First-principles data

formula	symmetry	method	maximum absolute site-projected moment within Ni spheres [μ_B]	maximum absolute site-projected moment within O spheres [μ_B]
Ni$_{3}$(PO$_{4}$)(P$_{2}$O$_{7}$)	P2$_{1}$/c	HSE06	1.73	0.13